alpha-quartz germanium dioxide, Sb-for-Ge substitution (Sb_{Ge}) | r²SCAN with HSE06 band edges | transition level ε(+/0) measured from the VBM: 3.81 eV | transition level ε(+/0) measured down from the CBM: 1.66 eV | transition level ε(0/−) measured from the VBM: 3.83 eV | transition level ε(0/−) measured down from the CBM: 1.64 eV
Cd3Se2S (space group Cc), Dy on Cd's site, site 4a at 0 0.08 0 | r²SCAN+rVV10 with HSE06 band edges (remark: 4f levels left out) | transition level ε(+/0) measured from the VBM: 1.67 eV | transition level ε(+/0) measured down from the CBM: 0.02 eV
monoclinic zirconia, Cl-for-O substitution (Cl_{O}) | DFT-r2SCAN (remark: the host may rearrange around Cl_O(+3)) | transition level ε(3+/+) measured from the VBM: -0.18 eV
O62.5Al25Si12.5 glass, W-for-Al substitution (W_{Al}), mean over sites | DFT-HSE06 (remark: this method failed its lab check; a learned potential made the glass; HSE06 spreads holes too much in silica) | transition level ε(2+/+) measured from the VBM: 2.50 eV | transition level ε(2+/+) measured down from the CBM: 3.24 eV | transition level ε(+/0) measured from the VBM: 3.73 eV | transition level ε(+/0) measured down from the CBM: 2.01 eV | transition level ε(0/−) measured from the VBM: 4.47 eV | transition level ε(0/−) measured down from the CBM: 1.27 eV
BiScTe3 (space group R3m), vanadium-for-Sc substitution | r²SCAN+rVV10 with HSE06 band edges | transition level ε(0/−) measured from the VBM: 0.24 eV | transition level ε(0/−) measured down from the CBM: 1.05 eV
monoclinic hafnium oxide (space group P2_1/c), Zr-for-Hf substitution paired with a Si-for-Hf substitution (Zr_{Hf}–Si_{Hf}) | PBE0 | transition level ε(+/0) measured from the VBM: 1.08 eV | transition level ε(0/−) measured from the VBM: 5.11 eV
SrZrO3 (space group Pnma), Sr vacancy | DFT-HSE06 (remark: further charges may be stable) | transition level ε(2+/2−) measured from the VBM: 0.87 eV | transition level ε(2+/2−) measured down from the CBM: 4.44 eV
Cu4Zr7S16 (space group R3m), native Zr interstitial (Zr_{i}) | r²SCAN with HSE06 band edges | transition level ε(+/0) measured from the VBM: 1.08 eV | transition level ε(+/0) measured down from the CBM: 0.01 eV